Computed values

Ga4CdAs4S (R3m) by r2SCAN -> total spin moment per formula unit 0.00 μB
B8 magnesium telluride by r2SCAN -> total spin moment per formula unit 0.00 μB
AlCo4Ge3 (R3) by optB88-vdW -> total spin moment per formula unit 1.03 μB
PuCuPbS3 (P21/m) by r2SCAN -> total spin moment per formula unit 5.00 μB
MoVGaO7 (P1) by PBE -> total spin moment per formula unit 0.00 μB
TiZrAs (Pnma) by r2SCAN -> total spin moment per formula unit 0.00 μB
LiGdO2 (R-3m) by r2SCAN -> total spin moment per formula unit 0.00 μB
CdIrTh2 (Cmcm) by r2SCAN -> total spin moment per formula unit 0.00 μB
Pd3Cs2Se5 (Cm) by HSEsol -> total spin moment per formula unit 0.00 μB
CuMn2F6 (C2) by r2SCAN (remark: the magnetic order is undecided) -> total spin moment per formula unit 5.7 μB
Al2AuTi3 (P4/mmm) by r2SCAN -> total spin moment per formula unit 0.00 μB
Nb2BiO7 (P-1) by r²SCAN+rVV10 -> total spin moment per formula unit 0.00 μB
Ga2PdMn (P4/mmm) by HSE06 (remark: other calculations of this phase find no net moment) -> total spin moment per formula unit 3.18 μB
Mg4Ir10CoNiB4 (P4/m) by PBEsol (remark: another spin order may be lower) -> total spin moment per formula unit 2.53 μB
Ti5NbAl3 (P63/mmc) by r2SCAN -> total spin moment per formula unit 1.16 μB
1T-titanium ditelluride (P-3m1) by rev-vdW-DF2 -> total spin moment per formula unit 0.00 μB
RuNiHfSc (F-43m) by r2SCAN -> total spin moment per formula unit 0.19 μB
FeAs2O (Pmc21) by r²SCAN+rVV10 -> total spin moment per formula unit 0.00 μB
Ir3FeHf2 (Cmmm) by r2SCAN (remark: another spin order may be lower) -> total spin moment per formula unit 2.61 μB
AgFe2GaTe4 (I-42m) by r²SCAN+rVV10 -> total spin moment per formula unit 0.00 μB
ZnOHCl (P21) by r2SCAN -> total spin moment per formula unit 0.00 μB
N-niobium(V) oxide by r2SCAN -> total spin moment per formula unit 0.00 μB
Rb2CrMo3O12 (R-3m) by PBE+U (remark: another spin order may be lower) -> total spin moment per formula unit 2.00 μB
Tc3LaB2 (P6/mmm) by PBE -> total spin moment per formula unit 0.00 μB
CuFeO2 (I-4m2) by r²SCAN+U -> total spin moment per formula unit 0.00 μB
HfCuTlSe3 (Cmcm) by r²SCAN+rVV10 -> total spin moment per formula unit 0.00 μB
NiRh3 (P63/mmc) by LDA -> total spin moment per formula unit 2.00 μB
AgMg2AlSe4 (Pmn21) by HSE06 -> total spin moment per formula unit 0.00 μB
ScMn2Ge4 (I4/mmm) by r²SCAN+rVV10 (remark: another spin order may be lower) -> total spin moment per formula unit 6.82 μB
copper(II) molybdate (P42/m) by r²SCAN+U -> total spin moment per formula unit 0.00 μB
indium selenide chloride (P3m1) by r²SCAN+rVV10 -> total spin moment per formula unit 0.00 μB
RhSr2O3 (Immm) by r2SCAN -> total spin moment per formula unit 0.00 μB